First-principles data

With SevenNet-l3i5 (machine-learned potential), we obtain for L12 TiZn₃ (Pm3̄m) a cell volume V (Z = 1) of 60.49 Å³ and a volume per atom of 15.12 Å³.
With DFT-LDA, we obtain for CaSr2Bi2 (P-3m1) a unit cell volume (5 atoms) of 179.5 Å³.
With r2SCAN meta-GGA, we obtain for Mg₄NiRh (I422) a unit cell volume (12 atoms) of 211.2 Å³.
With DFT (PBEsol), we obtain for CaMgAsI (Pmm2) a cell volume V (4 atoms) of 143.0 Å³.
Calculations on Ga5PSb4 (I-4) with vdW-DF-cx yield a cell volume of 548.7 Å³ and a number of atoms in the cell of 20.
With PET-OMat-S (machine-learned potential), we obtain for Fe₄V (I4/mmm) a unit-cell volume of 117.6 Å³, a number of atoms in the cell of 10 and a volume per atom of 11.76 Å³.
With HSE06 hybrid DFT, we obtain for F₁₀Li₉Mn (Cmmm) a cell volume (Z = 4) of 736.8 Å³.
Calculations on cubic CsLiMoO₄ with r²SCAN+rVV10 yield a unit cell volume of 585.5 Å³ and a number of atoms in the cell of 28.
With DFT-LDA, we obtain for GeSn₂Te₃ (P3̄m1) a conventional cell volume (6 atoms) of 169.9 Å³.
Calculations on GeRb₂S₃ (C2/m) with r²SCAN+rVV10 yield a unit cell volume (Z = 4) of 719.0 Å³.
With r2SCAN meta-GGA, we obtain for Al₂CoZr₆ (P6̄2m) a unit cell volume of 181.6 Å³ and a number of formula units Z of 1.
Calculations on CsNaBr2 (P4/nmm) with PBEsol+D3(BJ) yield a unit cell volume of 278.5 Å³ and a number of formula units Z of 2.
With r2SCAN meta-GGA, we obtain for MgAg2GePo4 (I-4) a unit cell volume of 563.5 Å³, a number of formula units Z of 2 and a volume per atom of 35.22 Å³.
Calculations on CdZnS2 (P3m1) with DFT-LDA yield a volume of the conventional unit cell (4 atoms) of 84.09 Å³.
Calculations on CdP₂Si chalcopyrite with r2SCAN meta-GGA yield a unit cell volume (Z = 4) of 339.8 Å³.
With PBE+D3, we obtain for Sb₂Se₃ (C2/m) a cell volume V of 560.8 Å³ and a number of formula units Z of 4.
With DFT (PBEsol), we obtain for N₂ScTi (R3̄m) a unit cell volume (hexagonal axes) of 121.0 Å³ and a number of formula units Z of 3.
With r2SCAN meta-GGA, we obtain for C₂Hf₅N₈Sc₅ (R3̄m) a cell volume V (hexagonal axes) of 699.6 Å³ and a number of atoms in the cell of 60.
With DFT (PBE), we obtain for Al₂AsGa₂P₃ (Pmm2) a unit cell volume of 172.1 Å³ and a number of formula units Z of 1.
Calculations on Mg₂N₃Nb (Cmc2₁) with r2SCAN meta-GGA yield a unit cell volume of 315.6 Å³ and a number of formula units Z of 4.
Calculations on AlTa (Pm3̄m) with DFT (PBE) yield a conventional cell volume of 33.46 Å³ and a number of formula units Z of 1.
With SCAN+rVV10, we obtain for NTi a unit cell volume of 75.65 Å³, a number of atoms in the cell of 8 and a volume per atom of 9.456 Å³.
Calculations on Sc4HfAl2 (R-3m) with DFT (PBEsol) yield a conventional cell volume (hexagonal axes, 21 atoms) of 437.7 Å³.
With DFT (PBE), we obtain for wurtzite AlP a cell volume V of 83.63 Å³ and a number of atoms in the cell of 4.